Computed values

[r2SCAN] Sc4InC2Sb (P-6m2): principal EFG component Vzz at the Sb site = -35.1 ×10²¹ V/m², EFG asymmetry (Sb) = 0.00, unsigned quadrupole coupling constant (QCC) of Sb = 460 MHz, frequency of the uppermost Sb NQR line = 138 MHz
[r2SCAN] Y₂NiRh₂ (Immm): principal EFG component Vzz at the Y site = -4.63 ×10²¹ V/m², EFG asymmetry (Y) = 0.88, principal EFG component Vzz at the Ni site = 1.26 ×10²¹ V/m², EFG asymmetry (Ni) = 0.56, unsigned quadrupole coupling constant (QCC) of Ni = 4.93 MHz, frequency of the uppermost Ni NQR line = 2.59 MHz
[r²SCAN+rVV10] SrPb₂MgCl₈ (P2/m): principal EFG component Vzz at the Sr site = 4.77 ×10²¹ V/m², EFG asymmetry (Sr) = 0.49, unsigned quadrupole coupling constant (QCC) of Sr = 35.2 MHz, frequency of the uppermost Sr NQR line = 5.75 MHz, principal EFG component Vzz at the Pb site = 3.20 ×10²¹ V/m², EFG asymmetry (Pb) = 0.57
[r²SCAN+U] Cs₂Sr₂NpO₆ (C2/m): principal EFG component Vzz at the Cs site = -16.2 ×10²¹ V/m², EFG asymmetry (Cs) = 0.16, unsigned quadrupole coupling constant (QCC) of Cs = 1.34 MHz, frequency of the uppermost Cs NQR line = 0.287 MHz, principal EFG component Vzz at the Sr site = 9.06 ×10²¹ V/m², EFG asymmetry (Sr) = 0.13
[r2SCAN] VPt5P (P4/mmm): principal EFG component Vzz at the V site = 1.93 ×10²¹ V/m², EFG asymmetry (V) = 0.00, unsigned quadrupole coupling constant (QCC) of V = 2.43 MHz, frequency of the uppermost V NQR line = 0.520 MHz, principal EFG component Vzz at the P site = 1.49 ×10²¹ V/m², EFG asymmetry (P) = 0.00
[r²SCAN+rVV10] Ag₂Sn₃Se₈ (C2/m): principal EFG component Vzz at the Ag site = -2.28 ×10²¹ V/m², EFG asymmetry (Ag) = 0.07
[r2SCAN] PtZn₆Ga₁₂ (R3̄): principal EFG component Vzz at the Zn site = 3.79 ×10²¹ V/m², EFG asymmetry (Zn) = 0.58, unsigned quadrupole coupling constant (QCC) of Zn = 11.2 MHz, frequency of the uppermost Zn NQR line = 3.17 MHz
[r²SCAN+rVV10] C₁₆H₁₃ClINO (P1̄): principal EFG component Vzz at the O site = -14.1 ×10²¹ V/m², EFG asymmetry (O) = 0.35, unsigned quadrupole coupling constant (QCC) of O = 8.70 MHz, frequency of the uppermost O NQR line = 2.55 MHz, principal EFG component Vzz at the N site = -9.80 ×10²¹ V/m², EFG asymmetry (N) = 0.09
[r2SCAN] Mg₂PH (R3̄m): principal EFG component Vzz at the Mg site = -1.17 ×10²¹ V/m², EFG asymmetry (Mg) = 0.00, unsigned quadrupole coupling constant (QCC) of Mg = 5.63 MHz, frequency of the uppermost Mg NQR line = 1.69 MHz, principal EFG component Vzz at the P site = 0.25 ×10²¹ V/m², EFG asymmetry (P) = 0.00
[r2SCAN] Ti₅Ta₂Al₂ (C2/m): principal EFG component Vzz at the Ta site = 6.92 ×10²¹ V/m², EFG asymmetry (Ta) = 0.49, unsigned quadrupole coupling constant (QCC) of Ta = 531 MHz, frequency of the uppermost Ta NQR line = 111 MHz, principal EFG component Vzz at the Al site = 0.96 ×10²¹ V/m², EFG asymmetry (Al) = 0.14
[r2SCAN] Na₂RhP₂ (P4/mbm): principal EFG component Vzz at the P site = 5.15 ×10²¹ V/m², EFG asymmetry (P) = 0.95
[r2SCAN] SrTe₃O₈ (C2/c): principal EFG component Vzz at the Sr site = 5.23 ×10²¹ V/m², EFG asymmetry (Sr) = 0.41, unsigned quadrupole coupling constant (QCC) of Sr = 38.5 MHz, frequency of the uppermost Sr NQR line = 6.34 MHz
[r2SCAN] La₂Pt₄GaP₃ (P4̄m2): principal EFG component Vzz at the La site = -4.21 ×10²¹ V/m², EFG asymmetry (La) = 0.02, unsigned quadrupole coupling constant (QCC) of La = 21.0 MHz, frequency of the uppermost La NQR line = 4.49 MHz, principal EFG component Vzz at the Ga site = -6.92 ×10²¹ V/m², EFG asymmetry (Ga) = 0.00
[r2SCAN] Zn3BeO4 (I-42m): principal EFG component Vzz at the Be site = 0.009 ×10²¹ V/m², EFG asymmetry (Be) = 0.00, unsigned quadrupole coupling constant (QCC) of Be = 0.011 MHz, frequency of the uppermost Be NQR line = 0.006 MHz, principal EFG component Vzz at the O site = -0.55 ×10²¹ V/m², EFG asymmetry (O) = 0.90
[r²SCAN+rVV10] CdCl₂ (R3̄m): principal EFG component Vzz at the Cd site = 1.93 ×10²¹ V/m², EFG asymmetry (Cd) = 0.00, principal EFG component Vzz at the Cl site = -2.95 ×10²¹ V/m², EFG asymmetry (Cl) = 0.00, unsigned quadrupole coupling constant (QCC) of Cl = 5.82 MHz, frequency of the uppermost Cl NQR line = 2.91 MHz
[r²SCAN+rVV10] InPaSe₃ (Cmcm): principal EFG component Vzz at the In site = 3.97 ×10²¹ V/m², EFG asymmetry (In) = 0.75, unsigned quadrupole coupling constant (QCC) of In = 74.2 MHz, frequency of the uppermost In NQR line = 11.8 MHz, principal EFG component Vzz at the Pa site = -20.2 ×10²¹ V/m², EFG asymmetry (Pa) = 0.55
[r2SCAN] RhSnF₆ (P1̄): principal EFG component Vzz at the Rh site = -17.3 ×10²¹ V/m², EFG asymmetry (Rh) = 0.02, principal EFG component Vzz at the Sn site = -10.4 ×10²¹ V/m², EFG asymmetry (Sn) = 0.08
[r2SCAN] CaW2B6 (Immm): principal EFG component Vzz at the Ca site = 0.78 ×10²¹ V/m², EFG asymmetry (Ca) = 0.41, unsigned quadrupole coupling constant (QCC) of Ca = 0.765 MHz, frequency of the uppermost Ca NQR line = 0.161 MHz, principal EFG component Vzz at the W site = 16.6 ×10²¹ V/m², EFG asymmetry (W) = 0.01
[r2SCAN] Mn₆AlGe (P4/mmm): principal EFG component Vzz at the Al site = -0.79 ×10²¹ V/m², EFG asymmetry (Al) = 0.00, unsigned quadrupole coupling constant (QCC) of Al = 2.81 MHz, frequency of the uppermost Al NQR line = 0.844 MHz, principal EFG component Vzz at the Ge site = 1.37 ×10²¹ V/m², EFG asymmetry (Ge) = 0.00
[r2SCAN] HoRuGa₃ (Pm3̄m): principal EFG component Vzz at the Ru site = 2.96 ×10²¹ V/m², EFG asymmetry (Ru) = 0.00, unsigned quadrupole coupling constant (QCC) of Ru = 32.9 MHz, frequency of the uppermost Ru NQR line = 9.88 MHz
[r²SCAN+rVV10] NpSn2S4 (Cmmm): principal EFG component Vzz at the Sn site = 1.03 ×10²¹ V/m², EFG asymmetry (Sn) = 0.23
[r2SCAN] ZrIn2Al (I-4m2): principal EFG component Vzz at the Zr site = -3.13 ×10²¹ V/m², EFG asymmetry (Zr) = 0.00, unsigned quadrupole coupling constant (QCC) of Zr = 13.3 MHz, frequency of the uppermost Zr NQR line = 4.00 MHz, principal EFG component Vzz at the Al site = -1.17 ×10²¹ V/m², EFG asymmetry (Al) = 0.00
[r2SCAN] Mg₂IrCu (P4/mmm): principal EFG component Vzz at the Mg site = 1.79 ×10²¹ V/m², EFG asymmetry (Mg) = 0.82, unsigned quadrupole coupling constant (QCC) of Mg = 8.61 MHz, frequency of the uppermost Mg NQR line = 2.34 MHz, principal EFG component Vzz at the Cu site = 4.83 ×10²¹ V/m², EFG asymmetry (Cu) = 0.00
[r2SCAN] MgCN₂ (R3̄m): principal EFG component Vzz at the N site = 1.97 ×10²¹ V/m², EFG asymmetry (N) = 0.00, unsigned quadrupole coupling constant (QCC) of N = 0.974 MHz, frequency of the uppermost N NQR line = 0.730 MHz